{"compound": "orthorhombic RbCuMnTeS", "space_group": "C2221", "method": "PET-OMat-S (machine-learned potential)", "remark": "not the ground state", "cell volume V [Å³]": 531.7, "number of atoms in the cell": 20}
{"compound": "Mg5CuO6", "space_group": "Cm", "method": "SevenNet-0 (machine-learned potential)", "cell volume V [Å³]": 273.0, "number of formula units Z": 2}
{"compound": "ZrRhAs", "space_group": "F-43m", "method": "GGA-PBEsol", "cell volume V (Z = 4) [Å³]": 219.4, "volume per atom [Å³]": 18.28}
{"compound": "tetragonal NaCa2SbO", "space_group": "P4/mmm", "method": "mBEEF", "cell volume V [Å³]": 108.5, "number of formula units Z": 1}
{"compound": "ZnIn2Se4", "space_group": "P-42m", "method": "vdW-DF3-opt1", "cell volume V [Å³]": 186.4, "number of formula units Z": 1}
{"compound": "monoclinic Ti4InSb", "space_group": "C2/m", "method": "r²SCAN", "cell volume V (12 atoms) [Å³]": 220.2, "volume per atom [Å³]": 18.35}
{"compound": "orthorhombic Sc2TeS2", "space_group": "Immm", "method": "HSE06+D3", "cell volume V [Å³]": 237.8, "number of atoms in the cell": 10}
{"compound": "TaSbO5", "space_group": "P2/m", "method": "PET-MAD-S 1.6 (machine-learned potential)", "cell volume V [Å³]": 171.4, "number of atoms in the cell": 14, "volume per atom [Å³]": 12.25}